Simulation summary

Co₄Ir (I4/m, #87) was studied in r2SCAN meta-GGA, where its unit cell volume (Z = 2) equals 117.9 Å³.
Within PET-OMAD-S (machine-learned potential), Al₂SSe (R3m, #160) is found to have a unit cell volume (hexagonal axes) of 234.2 Å³, a number of formula units Z of 3 and a volume per atom of 19.52 Å³.
SrScO (P-1) was studied in r2SCAN meta-GGA, where its unit cell volume (48 atoms) equals 1285 Å³ and its volume per atom equals 26.78 Å³.
Within PET-OMat-S (machine-learned potential), AsNaTe₂ (R3̄m, #166) is found to have a volume of the unit cell (hexagonal axes) of 351.2 Å³ and a number of formula units Z of 3.
AlCu₂InO₄ (C2/m, #12) was studied in PET-OMAD-S (machine-learned potential), where its conventional cell volume equals 188.2 Å³ and its number of atoms in the cell equals 16.
Bi₂GaTa₃Zr₃ (P6̄2m, #189) was studied in SCAN (remark: doubtful: the cell's symmetry or starting geometry may have kept it from a lower structure), where its volume of the unit cell equals 186.0 Å³ and its number of formula units Z equals 1.
Within GGA-PBEsol, Ag₈Ge (I4/mmm, #139) is found to have a cell volume V of 300.5 Å³ and a number of formula units Z of 2.
Within r²SCAN+SOC, CdF₆Rb₂ (Fm3̄m, #225) is found to have a cell volume of 630.5 Å³, a number of formula units Z of 4 and a volume per atom of 17.51 Å³.
Co₂GaTi (Fm3̄m, #225) was studied in r²SCAN-L, where its conventional cell volume equals 195.0 Å³, its number of atoms in the cell equals 16 and its volume per atom equals 12.19 Å³.
CaNa₂O₂ (P3̄m1, #164) was studied in GGA-PBEsol, where its volume of the conventional unit cell equals 68.28 Å³ and its number of formula units Z equals 1.
Within optB88-vdW, BiGeS₂ScY₃ (Pm, #6) is found to have a cell volume (8 atoms) of 192.1 Å³.
CrLi₂O₃ (Cm, #8) was studied in r²SCAN+U, where its unit cell volume equals 202.3 Å³, its number of formula units Z equals 4 and its volume per atom equals 8.430 Å³.
δ-gallium selenide was studied in r²SCAN+D3(BJ), where its unit cell volume (16 atoms) equals 393.0 Å³.
AgPtY (Cmcm, #63) was studied in PET-OMat-S (machine-learned potential), where its unit cell volume equals 248.4 Å³ and its number of atoms in the cell equals 12.
Within GGA-PBEsol, AgInO (P4/mmm, #123) is found to have a unit cell volume of 50.89 Å³ and a number of atoms in the cell of 3.
Within r2SCAN meta-GGA, HfCoNi2 (P63/mmc) is found to have a cell volume (Z = 6) of 302.9 Å³.